DFT results

When TiWO$_{10}$P$_{2}$ in #4 is calculated with r2SCAN+U, the conventional cell volume is 755.4 Å³ and the number of atoms in the cell is 56.

We ran SevenNet-l3i5 (machine-learned potential) on MoNbN$_{2}$ in #156 and found that its conventional cell volume is 85.54 Å³ and its number of formula units Z is 2.

We ran AM05 on CsCl-type RhTi and found that its conventional cell volume (Z = 1) is 28.94 Å³ and its volume per atom is 14.47 Å³.

We ran DFT-PBE on cubic perovskite CdTiO3 in Pm-3m and found that its conventional cell volume is 58.79 Å³ and its number of formula units Z is 1.

We ran rigid-ion Morse (force field) on SnO$_{2}$ in #227 and found that its conventional cell volume is 695.5 Å³ and its number of atoms in the cell is 24.

We ran rMS-RPBEl on Sn$_{4}$CuCo in #123 and found that its conventional cell volume is 123.7 Å³ and its number of formula units Z is 1.

When IrMnBr6 in R-3 is calculated with HISS (remark: doubtful), the conventional cell volume (hexagonal axes, 24 atoms) is 632.7 Å³.

We ran r2SCAN+U+rVV10 on InMnTlBr$_{6}$ in #163 and found that its conventional cell volume is 590.6 Å³ and its number of formula units Z is 2.